DFT results

CrCoPt₂ intermetallic [P4/mmm] / HISS (remark: doubtful: the cell isn't fully relaxed) / cell volume V (4 atoms): 57.56 Å³
ZnCd3Ga2N2O4 [P1] / DFT (r2SCAN) / conventional cell volume (12 atoms): 165.2 Å³
NaBaCrCl6 [P312] / r2SCAN+U+rVV10 / unit cell volume (Z = 1): 247.4 Å³
cesium copper telluride CsCuTe [Cmcm] / DFT (r2SCAN) / volume of the unit cell (Z = 4): 492.7 Å³
chalcopyrite MgSiAs2 [I-42d] / DFT (PBEsol) / cell volume V: 372.8 Å³ / number of atoms in the cell: 16
Sc₂Hf intermetallic [C2/m] / DFT (r2SCAN) / unit-cell volume: 285.1 Å³ / number of atoms in the cell: 12
RuO₄Se [C2/m] / r2SCAN+rVV10 / cell volume V (Z = 4): 287.8 Å³ / volume per atom: 11.99 Å³
V₂WFe intermetallic [Fm3̄m] / DFT (r2SCAN) / cell volume V: 207.9 Å³ / number of formula units Z: 4 / volume per atom: 13.00 Å³
tungsten molybdenum selenide W₃MoSe₈ [P6₃/mmc] / PBE+D3(BJ) / unit-cell volume: 476.2 Å³ / number of formula units Z: 2 / volume per atom: 19.84 Å³
vanadium molybdenum antimonide VMoSb₄ [Cm] / DFT (r2SCAN) / cell volume: 254.3 Å³ / number of atoms in the cell: 12 / volume per atom: 21.20 Å³
FrMnBr2Cl [Cmcm] / r2SCAN+rVV10 (remark: not the ground state) / conventional cell volume (Z = 4): 628.7 Å³
LiNbIrAl [F-43m] / DFT (r2SCAN) / unit cell volume (16 atoms): 231.4 Å³ / volume per atom: 14.46 Å³
Ge₂Te₃ [P6₃/mmc] / rev-vdW-DF2 / cell volume: 280.8 Å³ / number of formula units Z: 2 / volume per atom: 28.08 Å³
GaAlAs2 [P-3m1] / DFT (r2SCAN) / cell volume (4 atoms): 74.71 Å³ / volume per atom: 18.68 Å³
matlockite-type SrFCl [P4/nmm] / DFT-LDA / unit cell volume (Z = 2): 110.1 Å³ / volume per atom: 18.35 Å³
CsCl-type LaMg / DFT (r2SCAN) / unit-cell volume: 62.71 Å³ / number of formula units Z: 1
Sr3SiO [Imma] / DFT-LDA / cell volume V (Z = 4): 478.5 Å³
La₆As₃PSe₂ [C2/m] / MACE-MPA-0 (machine-learned potential) / unit-cell volume: 693.9 Å³ / number of atoms in the cell: 24 / volume per atom: 28.91 Å³
MgHf3N [Pm-3m] / vdW-DF / volume of the unit cell: 91.52 Å³ / number of formula units Z: 1 / volume per atom: 18.30 Å³
TiRhAuSn intermetallic [F4̄3m] / DFT-LDA / unit-cell volume: 261.1 Å³ / number of formula units Z: 4
KH₂C₁₀O₈S₄ [P1̄] / DFT (r2SCAN) / unit-cell volume (25 atoms): 345.0 Å³
AlGa₂SbN₂As₂ [P3m1] / WC / unit cell volume (Z = 1): 138.8 Å³
N₈O₁₆P₈ClF₄₇ [Amm2] / HSE06+D3 / cell volume V (160 atoms): 2054 Å³ / volume per atom: 12.84 Å³
GaIn₂AlAs₂Sb₂ [Pmm2] / PET-MAD-S 1.6 (machine-learned potential) / unit cell volume (8 atoms): 229.2 Å³